DFT results

rhombohedral ScAsO<sub>3</sub> (R-3) / r2SCAN / energy of formation: -2.5 eV/atom
orthorhombic CuCNH<sub>2</sub>S<sub>2</sub> (P2<sub>1</sub>2<sub>1</sub>2<sub>1</sub>) / r2SCAN / energy of formation: -0.1 eV/atom
tetragonal MgNiGa (I4mm) / HSE06 / energy of formation: -0.3 eV/atom
KInTe (Cmcm) / MS0 / energy of formation: -0.7 eV/atom